At the PBE level, RhPS (R3) shows a unit cell volume (hexagonal axes, 36 atoms) of 551.2 Å³ and a volume per atom of 15.31 Å³.
At the PBEsol level, ScMn4P2 (P42/mnm) shows a unit-cell volume of 166.7 Å³, a number of atoms in the cell of 14 and a volume per atom of 11.91 Å³.
According to PBE, Cs2NaInF6 (Fm-3m) has a unit-cell volume (40 atoms) of 742.5 Å³ and a volume per atom of 18.56 Å³.
At the r2SCAN level, MgRh2Zn8 (C2/m) shows a volume of the unit cell (22 atoms) of 322.3 Å³.
At the r²SCAN+D3(BJ)+SOC level, TiS2 (R-3m) shows a unit cell volume (hexagonal axes) of 177.2 Å³ and a number of atoms in the cell of 9.
According to PET-OMat-S (machine-learned potential), VMn5Ga4 (P4/mmm) has a unit-cell volume of 131.6 Å³ and a number of atoms in the cell of 10.
According to r2SCAN, SiGe11 (C222) has a cell volume V (24 atoms) of 541.6 Å³.
At the r2SCAN level, Li3Nb3Mo4B20 (Immm) shows a volume of the unit cell (60 atoms) of 519.6 Å³.